First-principles data

r²SCAN gives Ti₃RhPdIn₃ [P6̄] a field gradient Vzz (Ti) of 2.92 ×10²¹ V/m², a field gradient's asymmetry (Ti) of 0.12, a quadrupole coupling size (Ti) of 17.4 MHz, a highest NQR line (Ti) of 3.73 MHz, a field gradient Vzz (Rh) of 6.86 ×10²¹ V/m² and a field gradient's asymmetry (Rh) of 0.00.

r²SCAN+rVV10 gives Sr2ZnSnN [P21/m] a field gradient Vzz (N) of 2.06 ×10²¹ V/m², a field gradient's asymmetry (N) of 0.26, a quadrupole coupling size (N) of 1.02 MHz and a highest NQR line (N) of 0.829 MHz.

r²SCAN predicts that Zr₂CoCu [Amm2] has a field gradient Vzz (Co) of 4.82 ×10²¹ V/m², a field gradient's asymmetry (Co) of 0.36, a quadrupole coupling size (Co) of 49.0 MHz, a highest NQR line (Co) of 10.4 MHz, a field gradient Vzz (Cu) of 5.41 ×10²¹ V/m² and a field gradient's asymmetry (Cu) of 0.03.

r²SCAN gives CaAg₅Sn₂ [Immm] a field gradient Vzz (Ca) of -0.93 ×10²¹ V/m², a field gradient's asymmetry (Ca) of 0.97, a quadrupole coupling size (Ca) of 0.918 MHz, a highest NQR line (Ca) of 0.177 MHz, a field gradient Vzz (Sn) of 6.47 ×10²¹ V/m² and a field gradient's asymmetry (Sn) of 0.95.